{"compound": "Fm-3m TiN(100) on Immm Li2PdO2(001)", "method": "r²SCAN+rVV10", "remark": "this method failed a lab check: work of separation", "work of separation [J/m²]": 1.50}
{"compound": "rhombohedral Sc3InS6", "space_group": "R3, rhombohedral", "system": "valence-band holes", "method": "HSE06+SOC", "highest power factor over relaxation time (with a coefficient of at least 100 microvolt per K, 300 K) [×10¹⁰ W/(m K² s)]": 7.6}